Calculated properties

At the r2SCAN+rVV10 level, monoclinic Ca₂LaSrTe₄ (space group No. 10) shows an elastic stiffness C46 of 14.6 GPa.